| Formula | Space group | Method | Result |
|---|---|---|---|
| YScW2N6 | C2/c | r2SCAN | distance to the next valence band 0.15 eV |
| triclinic Ca$_5$Y$_7$Al$_{16}$Cr$_2$Si$_2$O$_{48}$ | P1 | r2SCAN+U | magnetisation 0.040 T |